formula, symmetry, case, functional, remark, result
TaAl3/ZnS(110) contact, -, -, r2SCAN with HSE06 band edges, this method failed its lab check, electron barrier 1.08 eV; hole barrier 2.28 eV
NiGe/AlGaAs2(001) contact, -, -, r2SCAN with HSE06 band edges, this method failed a lab check: a barrier's change between two contacts on one III–V crystal; this method failed a lab check: a barrier's change between two nitrides or other such compounds on Si or Ge, electron barrier 0.88 eV; hole barrier 0.86 eV
Br3LiNa2O3W, "R3, no. 146", -, HSE06 hybrid DFT, -, formation energy -1.7 eV/atom
Mg3N6Ti2V, "C2/m, no. 12", "double counting: fixed, bands: pbesol, kelvin: 600", PBEsol+DMFT at 600 K with a fixed double counting, -, "magnetic ions' share of the states at the poorer edge of the gap by DMFT, taken as 0 if there is no gap or a wide band sets it 0.00 %"